Calculated properties

We ran r2SCAN on Os₂Si₃ (space group Pbcn, orthorhombic) and found that its total spin moment is 0.00 μB/formula unit.

When Ru₂WZrP₂ (space group P2₁/m, monoclinic) is calculated with r2SCAN (remark: the magnetic order is undecided), the total spin moment is 0.35 μB/formula unit.

When PtSi₃P₂ (space group P1, triclinic) is calculated with r2SCAN, the total spin moment is 0.00 μB/formula unit.

We ran PBEsol on NiPtFe₂ (space group Pmmm, orthorhombic) and found that its total spin moment is 6.39 μB/formula unit.

We ran r2SCAN on Co₅Fe₂Ti (space group P4/mmm, tetragonal) and found that its total spin moment is 13.99 μB/formula unit.

When RhFe₃ (space group Fm3̄m, cubic) is calculated with PBEsol, the total spin moment is 9.04 μB/formula unit.

We ran r2SCAN on Nb₄Hf₅C₆ (space group C2/m, monoclinic) and found that its total spin moment is 0.00 μB/formula unit.

When Ce₄CaBa₃P₈ (space group R3̄m, rhombohedral) is calculated with r2SCAN, the total spin moment is 0.00 μB/formula unit.

We ran r2SCAN on BiCaF₇ (space group P2₁2₁2, orthorhombic) and found that its total spin moment is 0.00 μB/formula unit.

We ran r2SCAN on CrLaS₃ (space group Pnma, orthorhombic) and found that its total spin moment is 0.00 μB/formula unit.

We ran PBEsol on Au₂PtTi (space group P4/mmm, tetragonal) (remark: doubtful: two programs disagree under PBEsol; another spin order may be lower) and found that its total spin moment is 1.35 μB/formula unit.

When B11 ZrAg (space group P4/nmm) is calculated with r2SCAN, the total spin moment is 0.00 μB/formula unit.

When AlFe₂Mo (space group Fm3̄m, cubic) is calculated with PBEsol (remark: not the ground state), the total spin moment is 0.80 μB/formula unit.

We ran r2SCAN+U on MoTa₂K₃O₉ (space group C2/m, monoclinic) and found that its total spin moment is 0.00 μB/formula unit.

When CrLaSrO₄ (space group I4mm, tetragonal) is calculated with r2SCAN+U, the total spin moment is 0.00 μB/formula unit.

When Ni₅GeP (space group P4/mmm, tetragonal) is calculated with r2SCAN, the total spin moment is 0.00 μB/formula unit.

When Al₃RuY₃Si₂ (space group P6̄2m, hexagonal) is calculated with r2SCAN, the total spin moment is 0.00 μB/formula unit.

We ran r2SCAN+U+rVV10 on V₂Fr₃Br₉ (space group P6₃/mmc, hexagonal) and found that its total spin moment is 4.00 μB/formula unit.

We ran r2SCAN on Pb₂Cs (space group P6₃/mmc, hexagonal) and found that its total spin moment is 0.00 μB/formula unit.

We ran r2SCAN+rVV10 on AlGeSe₃ (space group P3̄1m, trigonal) and found that its total spin moment is 0.00 μB/formula unit.

We ran PBE on Fe₃Nb₂Si (space group P3̄m1, trigonal) and found that its total spin moment is 0.00 μB/formula unit.

We ran r2SCAN+rVV10 on RaPrCuS3 (space group Pnma) (remark: 4f moments left out) and found that its total spin moment is 0.00 μB/formula unit.

We ran r2SCAN on V₂UN₂ (space group R3̄m, rhombohedral) and found that its total spin moment is 1.23 μB/formula unit.

When Ca₃BO₃P (space group P6₃/mmc, hexagonal) is calculated with r2SCAN, the total spin moment is 0.00 μB/formula unit.